Q: What does Boltzmann transport at a constant relaxation time (r²SCAN's bands fitted to HSE06's, with spin-orbit coupling) give for Cu2CdSiS4 [Pmn21] (temperature: 600, bands: hse06, doping: 21)?
A: The n-type PF_max (600 K, τ = 10 fs) is 5.5 μW/(cm K²), the doping-optimised n-type power factor along the most favourable axis at 600 K for a 10 fs scattering time is 7.2 μW/(cm K²), the peak σS² along the most favorable axis relative to σS² along the least favorable axis at equal n-type doping (600 K) is 1.8, the Seebeck coefficient at 600 K and a hole concentration of 10²¹ cm⁻³ in the constant relaxation time approximation is 140 uV/K, the conductivity mass for p-type doping of 10²¹ cm⁻³ at 600 K is 1.69 m_0 and the Fermi surface complexity factor at a hole concentration of 10²¹ cm⁻³ and 600 K is 2.1.